DFT results

HSE run on Cd2F in P-3m1, no. 164 finished: net magnetic moment per formula unit = 0.00 μB
PBE+U run on CdFeNi4O8 in F-43m, no. 216 finished: net magnetic moment per formula unit = 0.00 μB
PBE+U run on Mn2Ti4O9F2 in C2/m finished: net magnetic moment per formula unit = 0.00 μB
r2SCAN+U run on Bi2NiUO8 in Cmmm finished: net magnetic moment per formula unit = 0.00 μB
r2SCAN+rVV10 run on ScPuBr4 in P-1, no. 2 finished: net magnetic moment per formula unit = 0.00 μB
v2-sregTM run on Ni3N in P-6m2, no. 187 (remark: another spin order may be lower) finished: net magnetic moment per formula unit = 0.63 μB
GGA-PBE run on Nb4FeGe in P4/mcc, no. 124 finished: net magnetic moment per formula unit = 0.00 μB
r²SCAN run on Ca3ErGa2 in Pmn2_1, no. 31 (remark: 4f moments left out) finished: net magnetic moment per formula unit = 0.00 μB
r²SCAN run on CrSbS3 in Pnma, no. 62 finished: net magnetic moment per formula unit = 3.0 μB
HSE run on LuFeZn4 in F-43m, no. 216 (remark: doubtful: the run may have ended in a false, metastable or unconverged electronic or spin state; another spin order may be lower) finished: net magnetic moment per formula unit = 1.50 μB
r²SCAN run on VPd14Ag in P4/mmm, no. 123 finished: net magnetic moment per formula unit = 0.57 μB
GGA-PBEsol run on TiCo in P4/nmm, no. 129 (remark: another spin order may be lower) finished: net magnetic moment per formula unit = 1.01 μB